ordered Sc<sub>0.5</sub>Al<sub>0.5</sub>N (space group Pmc2<sub>1</sub>), magnesium-on-aluminum substitution (MgAl), in the growth that favours it most
functional: r2SCAN with HSE06 band edges
defect formation energy with E<sub>F</sub> halfway between the VBM and CBM: 0.15 eV

PtN2 (space group Pa-3)
functional: PBEsol
lowest ω<sub>opt</sub>(Γ) (< 0 if imaginary): 179.3 cm-1
directionally averaged lattice thermal conductivity κ<sub>L</sub> at 300 K: 260.6 W m-1 K-1
average lattice thermal conductivity of the isotopically pure crystal at 300 K: 285.2 W m-1 K-1

Mn<sub>3</sub>Fe (space group Pmm2)
functional: r2SCAN
C11: 237 GPa
C12: 13.8 GPa
C13: 37.9 GPa
C22: 221 GPa
C23: 46.6 GPa
C33: 159 GPa

AlPSe2S2 (space group P222)
functional: r2SCAN with spin–orbit coupling
undoped conductivity σ along lattice vector a divided by scattering time τ at 900 K: 9.4e-05 ×10¹⁸ per Ω m s
relaxation-time-normalized electrical conductivity of the undoped crystal parallel to the b axis at 900 K: 6.3e-05 ×10¹⁸ per Ω m s
σ<sub>cc</sub>/τ at zero doping and T = 900 K: 1.1e-05 ×10¹⁸ per Ω m s